First-principles data

Calculations on SnSeS (space group P63mc) with r2SCAN+rVV10 yield an E_exf of 16.5 meV/Å², an energy of exfoliation of 67 meV atom⁻¹ and an exfoliation energy for a more favorable stacking order of 16.9 meV/Å².
With r²SCAN, we obtain for Ba3SrCa2Mo2O12 (space group P-4m2) (remark: signs depend on the cell's orientation) a SHG coefficient d31 of 0.26 pm/V.